{"formula": "Sc3In3ZrSe8", "sg": "R-3m", "case": "interstitial H, in the growth that favours it most", "xc": "r2SCAN+rVV10 with HSE06 band edges", "formation energy with Fermi level at valence band top (charge 0) [eV]": 1.41, "formation energy with Fermi level at valence band top (charge -1) [eV]": 1.41}
{"formula": "Nd(SO₄)(OH) (neodymium hydroxysulfate)", "sg": "P2₁/c", "case": "La_Nd, growth conditions giving the lowest defect formation energy", "xc": "r2SCAN with HSE06 band edges", "remark": "further charges may be stable", "formation energy with Fermi level at valence band top (charge 0) [eV]": 0.00}
{"formula": "Pb₂ZrTiO₆ (PZT 50/50)", "sg": "R3m", "case": "Taᵢ, growth conditions giving the lowest defect formation energy", "xc": "r2SCAN with HSE06 band edges", "formation energy with Fermi level at valence band top (charge +4) [eV]": -4.42}
{"formula": "Bi₃O₂S₃", "sg": "I4/mmm", "case": "F_O, growth conditions giving the lowest defect formation energy", "xc": "r2SCAN+rVV10 with HSE06 band edges", "remark": "further charges may be stable", "formation energy with Fermi level at valence band top (charge +1) [eV]": -0.40, "formation energy with Fermi level at valence band top (charge 0) [eV]": 0.44}
{"formula": "ZnCdMg₂Se₄", "sg": "I4̄2m", "case": "Co_Mg, growth conditions giving the lowest defect formation energy", "xc": "r2SCAN+rVV10 with HSE06 band edges", "formation energy with Fermi level at valence band top (charge +2) [eV]": 0.20, "formation energy with Fermi level at valence band top (charge +1) [eV]": -0.10, "formation energy with Fermi level at valence band top (charge 0) [eV]": 0.14, "formation energy with Fermi level at valence band top (charge -1) [eV]": 2.83}
{"formula": "Cu2BeSiTe4", "sg": "I-42m", "case": "Mg on Cu's site, in the growth that favours it most", "xc": "r2SCAN+rVV10 with HSE06 band edges", "remark": "further charges may be stable", "formation energy with Fermi level at valence band top (charge +1) [eV]": 0.64}
{"formula": "Mg₂B₂O₅ (magnesium pyroborate)", "sg": "P1̄", "case": "Ge_B, 2i site, fractional coordinates 0.16, 0.12, 0.83, growth regime where this defect forms most readily", "xc": "r2SCAN with HSE06 band edges", "remark": "further charges may be stable", "formation energy with Fermi level at valence band top (charge 0) [eV]": 2.81, "formation energy with Fermi level at valence band top (charge -1) [eV]": 6.60}
{"formula": "SrZnSnP₂O₈", "sg": "P1̄", "case": "In_Sn, growth conditions giving the lowest defect formation energy", "xc": "r2SCAN with HSE06 band edges", "formation energy with Fermi level at valence band top (charge +1) [eV]": -1.08, "formation energy with Fermi level at valence band top (charge 0) [eV]": 1.27, "formation energy with Fermi level at valence band top (charge -1) [eV]": 3.06}
{"formula": "Ga₇BN₈", "sg": "Cm", "case": "Mg_Ga, 4b lattice site, (x, y, z) = (0.34, 0.24, 0.17), growth limit where this defect forms most easily", "xc": "r2SCAN with HSE06 band edges", "formation energy with Fermi level at valence band top (charge -1) [eV]": 2.25}
{"formula": "Cu₂La₂O₂TeS", "sg": "P4mm", "case": "V_Cu, growth conditions giving the lowest defect formation energy", "xc": "r2SCAN with HSE06 band edges", "formation energy with Fermi level at valence band top (charge 0) [eV]": 0.49, "formation energy with Fermi level at valence band top (charge -1) [eV]": 0.52}
{"formula": "KRbS", "sg": "Pnma", "case": "V_S, growth conditions giving the lowest defect formation energy", "xc": "r2SCAN+rVV10 with HSE06 band edges", "remark": "further charges may be stable", "formation energy with Fermi level at valence band top (charge +2) [eV]": -2.86, "formation energy with Fermi level at valence band top (charge +1) [eV]": -1.73, "formation energy with Fermi level at valence band top (charge 0) [eV]": 0.87}
{"formula": "LiBO2", "sg": "I-42d", "case": "O vacancy, in the growth that favours it most", "xc": "r2SCAN with HSE06 band edges", "remark": "further charges may be stable", "formation energy with Fermi level at valence band top (charge +2) [eV]": -6.01, "formation energy with Fermi level at valence band top (charge +1) [eV]": -1.64, "formation energy with Fermi level at valence band top (charge 0) [eV]": 2.55}
{"formula": "Cu₃TaTe₄ (copper tantalum telluride)", "sg": "P4̄3m", "case": "Ti_Ta, growth conditions giving the lowest defect formation energy", "xc": "r2SCAN+rVV10 with HSE06 band edges", "formation energy with Fermi level at valence band top (charge 0) [eV]": 0.47, "formation energy with Fermi level at valence band top (charge -1) [eV]": 0.57}
{"formula": "ordered Mg₀.₅Cd₀.₅Se", "sg": "P4̄m2", "case": "Li_Cd, growth conditions giving the lowest defect formation energy", "xc": "r2SCAN+rVV10 with HSE06 band edges", "remark": "further charges may be stable", "formation energy with Fermi level at valence band top (charge +1) [eV]": 1.09, "formation energy with Fermi level at valence band top (charge 0) [eV]": 1.04, "formation energy with Fermi level at valence band top (charge -1) [eV]": 1.65}
{"formula": "tetragonal arsenic pentoxide", "case": "Cuᵢ, at the chemical potentials of the host's decomposition phases", "xc": "r2SCAN with HSE06 band edges", "remark": "further charges may be stable", "formation energy with Fermi level at valence band top (charge +2) [eV]": -2.72, "formation energy with Fermi level at valence band top (charge +1) [eV]": -1.16}
{"formula": "SnTe", "sg": "Pnma", "case": "Sn on Te's site, in the growth that favours it most", "xc": "r2SCAN+rVV10 with HSE06 band edges", "formation energy with Fermi level at valence band top (charge +2) [eV]": 1.61, "formation energy with Fermi level at valence band top (charge +1) [eV]": 1.37, "formation energy with Fermi level at valence band top (charge 0) [eV]": 1.25, "formation energy with Fermi level at valence band top (charge -1) [eV]": 1.50, "formation energy with Fermi level at valence band top (charge -2) [eV]": 1.85}
{"formula": "Mg2CdZnO4", "sg": "I-42m", "case": "Cd on Zn's site, in the growth that favours it most", "xc": "r2SCAN with HSE06 band edges", "remark": "further charges may be stable", "formation energy with Fermi level at valence band top (charge 0) [eV]": 0.45}
{"formula": "beta-zinc pyrophosphate", "sg": "C2/m", "case": "C_O, growth environment most conducive to this defect, lattice site 2c (0, 0, 0.5)", "xc": "r2SCAN with HSE06 band edges", "formation energy with Fermi level at valence band top (charge +1) [eV]": 2.16, "formation energy with Fermi level at valence band top (charge -1) [eV]": 6.58, "formation energy with Fermi level at valence band top (charge -2) [eV]": 9.95}
{"formula": "sphalerite zinc telluride", "case": "O_Te, growth conditions giving the lowest defect formation energy", "xc": "r2SCAN+rVV10 with HSE06 band edges", "formation energy with Fermi level at valence band top (charge 0) [eV]": 1.93, "formation energy with Fermi level at valence band top (charge -1) [eV]": 3.54, "formation energy with Fermi level at valence band top (charge -2) [eV]": 5.57}
{"formula": "ordered Sc₀.₂₅Ga₀.₇₅N", "sg": "Cm", "case": "V_Sc, growth conditions giving the lowest defect formation energy", "xc": "r2SCAN with HSE06 band edges", "remark": "further charges may be stable", "formation energy with Fermi level at valence band top (charge +3) [eV]": 2.12, "formation energy with Fermi level at valence band top (charge +2) [eV]": 3.29, "formation energy with Fermi level at valence band top (charge +1) [eV]": 4.60, "formation energy with Fermi level at valence band top (charge 0) [eV]": 6.00, "formation energy with Fermi level at valence band top (charge -1) [eV]": 7.83, "formation energy with Fermi level at valence band top (charge -2) [eV]": 10.03}
{"formula": "LiAsSe2", "sg": "Cc", "case": "Mg on Li's site, in the growth that favours it most", "xc": "r2SCAN with HSE06 band edges", "formation energy with Fermi level at valence band top (charge +1) [eV]": -0.63, "formation energy with Fermi level at valence band top (charge 0) [eV]": 0.63}
{"formula": "Ag2Mo2O7", "sg": "P-1", "case": "Fe on Mo's site, site 2i at 0.33 0.32 0.75, in equilibrium with the phases into which the crystal would decompose", "xc": "r2SCAN with HSE06 band edges", "formation energy with Fermi level at valence band top (charge -1) [eV]": 3.61, "formation energy with Fermi level at valence band top (charge -2) [eV]": 5.68, "formation energy with Fermi level at valence band top (charge -3) [eV]": 8.14}
{"formula": "Ca3Al2Si3O12", "sg": "Ia-3d", "case": "F on O's site, in the growth that favours it most", "xc": "r2SCAN with HSE06 band edges", "formation energy with Fermi level at valence band top (charge +1) [eV]": -3.01, "formation energy with Fermi level at valence band top (charge 0) [eV]": 2.95, "formation energy with Fermi level at valence band top (charge -1) [eV]": 8.21}
{"formula": "breyite (calcium metasilicate)", "sg": "P1̄", "case": "Caᵢ, growth conditions giving the lowest defect formation energy", "xc": "r2SCAN with HSE06 band edges", "remark": "further charges may be stable", "formation energy with Fermi level at valence band top (charge +2) [eV]": -4.63, "formation energy with Fermi level at valence band top (charge 0) [eV]": 6.28}